Computed values

Compound	Symmetry	Functional	Elastic stiffness c13 [GPa]	Elastic stiffness c33 [GPa]	Elastic stiffness c44 [GPa]	Poisson's ratio (Voigt–Reuss–Hill average)	Longitudinal sound velocity vl (polycrystalline) [km/s]	Transverse wave speed cT in a polycrystalline solid [km/s]
Cu1 Hf1 Ni1	I4mm, no. 107	PBEsol	119.5	291.4	62.39	0.329	4.616	2.332
Au2AlGaO4	R-3m	HSE12s	110.2	524.5	35.05	0.332	5.379	2.698